Simulation summary

Calculations on hexagonal intermetallic CaCuAu (space group P-6m2) with r²SCAN yield a unit-cell volume of 62.97 Å³ and a number of formula units Z of 1.
Calculations on cubic intermetallic Fe3Au (space group Pm-3n) with r²SCAN yield a volume of the unit cell (Z = 2) of 109.5 Å³.
With r2SCAN+rVV10, we obtain for monoclinic Ag2HgSiTe3Se (space group Cm) a cell volume V (16 atoms) of 468.6 Å³ and a volume per atom of 29.29 Å³.
Calculations on γ′-Ni3Al with MS0 yield a cell volume of 43.19 Å³ and a number of atoms in the cell of 4.
Calculations on LiCe2In3 (space group P63/mmc) with r²SCAN yield a conventional cell volume (12 atoms) of 304.1 Å³.
With GGA-PBEsol, we obtain for rhombohedral intermetallic V4Pt (space group R-3m) a unit-cell volume (hexagonal axes, Z = 3) of 199.6 Å³.
With MACE-MPA-0 (machine-learned potential), we obtain for RhAl8 (space group I4/mmm) a cell volume V (18 atoms) of 279.2 Å³.
Calculations on orthorhombic SrTiSn2Si2 (strontium titanium tin silicide) (space group Amm2) with GGA-PBE yield a volume of the unit cell of 279.3 Å³ and a number of formula units Z of 2.